Simulation summary

Calculations on La4Ru (I41/amd) with r²SCAN+rVV10 yield a cell volume (Z = 4) of 674.6 Å³. With r2SCAN, we obtain for Au$_{4}$Ga$_{3}$RhO$_{8}$ (P6$_{3}$/mmc, #194) a unit-cell volume of 390.1 Å³, a number of atoms in the cell of 32 and a volume per atom of 12.19 Å³. Calculations on CsCoSiO$_{4}$ (Pna2$_{1}$, #33) with r²SCAN+U yield a volume of the conventional unit cell of 476.6 Å³ and a number of formula units Z of 4. Calculations on TiTaFePt (F-43m, #216) with MACE-MPA-0 (machine-learned potential) yield a unit cell volume of 247.1 Å³ and a number of atoms in the cell of 16. Calculations on Al2P (P-3m1) with r2SCAN yield a unit cell volume (Z = 2) of 100.5 Å³. Calculations on ZrN (P6$_{3}$/mmc, #194) with PBE yield a volume of the conventional unit cell of 48.47 Å³, a number of formula units Z of 2 and a volume per atom of 12.12 Å³. Calculations on Sc$_{2}$SiGeO$_{7}$ (Imma, #74) with WC yield a unit cell volume (44 atoms) of 423.6 Å³. Calculations on Ag4PbSnTe4 (P4mm) with HSEsol yield a cell volume of 259.2 Å³, a number of formula units Z of 1 and a volume per atom of 25.92 Å³. Calculations on Ba$_{3}$Si$_{2}$As$_{4}$ (C2/c, #15) with HSE06 yield a unit cell volume of 1104 Å³ and a number of atoms in the cell of 36. With r2SCAN, we obtain for YZn4In (Cmmm) a volume of the conventional unit cell (Z = 2) of 218.6 Å³. Calculations on SnNb$_{2}$O$_{6}$ (C2/c, #15) with r2SCAN yield a cell volume V (36 atoms) of 469.1 Å³. With PET-MAD-S 1.6 (machine-learned potential), we obtain for Pb2Sn4S4TeSe (Cm) a unit-cell volume of 1410 Å³ and a number of formula units Z of 4. With HSE06, we obtain for CsRb$_{3}$Pt$_{2}$Sb$_{4}$ (Amm2, #38) a volume of the unit cell of 750.5 Å³, a number of formula units Z of 2 and a volume per atom of 37.53 Å³. With r²SCAN+rVV10, we obtain for C$_{15}$H$_{11}$Cl$_{2}$N$_{3}$O$_{2}$S (P-1, #2) a unit-cell volume (68 atoms) of 777.2 Å³. Calculations on pyrochlore Bi$_{2}$Os$_{2}$O$_{7}$ with r2SCAN yield a unit cell volume of 1117 Å³, a number of atoms in the cell of 88 and a volume per atom of 12.69 Å³. With PBE, we obtain for SnSi5C3Ge3 (P3m1) a unit-cell volume of 202.4 Å³ and a number of formula units Z of 1. Calculations on CsRbK$_{2}$I$_{4}$ (P2/m, #10) with PBEsol yield a unit cell volume of 379.5 Å³ and a number of formula units Z of 1. With SevenNet-l3i5 (machine-learned potential), we obtain for CuInO$_{2}$ (P4mm, #99) a unit cell volume (4 atoms) of 55.42 Å³ and a volume per atom of 13.86 Å³. Calculations on Na$_{3}$NpO$_{4}$ (Fmmm, #69) with PBEsol yield a conventional cell volume of 839.6 Å³ and a number of formula units Z of 8. Calculations on FePt (Pm-3m, #221) with PBEsol (remark: not the ground state) yield a unit cell volume of 27.56 Å³ and a number of atoms in the cell of 2. With SevenNet-0 (machine-learned potential), we obtain for WMoN$_{2}$ (P3m1, #156) a cell volume V (4 atoms) of 47.98 Å³ and a volume per atom of 11.99 Å³. Calculations on CoPd$_{2}$NiGe$_{8}$ (C2, #5) with r2SCAN yield a cell volume V (24 atoms) of 382.2 Å³. Calculations on GePb2C2Sn (P3m1) with PBEsol yield a unit cell volume of 126.5 Å³ and a number of formula units Z of 1. Calculations on Ba$_{2}$ZnTeSe$_{5}$ (Cmc2$_{1}$, #36) with r²SCAN+rVV10 yield a volume of the unit cell of 1035 Å³ and a number of atoms in the cell of 36.